When Ba3Bi2O5Se in P4/mmm is calculated with evGW@r²SCAN, the calculated min. direct gap is 1.153 eV.
In experiments on CdSn3Te4 (rock salt, Fm-3m), the optical gap is 0.8 eV (film, 298 K, direct, approximate, optical transmission). We ran HISS on the (110) facet of tetragonal CdSn3Te4 in P4/mmm, No. 123 (9.3 Å thick film) (remark: doubtful) and found that its calculated min. direct gap is 0.932 eV.
When CuAl4InO8 in R3m is calculated with r²SCAN+D3(BJ), the calculated min. direct gap is 0.893 eV.
When orthorhombic GeLi8O8Sn in Amm2, No. 38 is calculated with HSE, the calculated min. direct gap is 5.118 eV and the reciprocal of the direction-averaged inverse hole effective mass is 1.454 mₑ.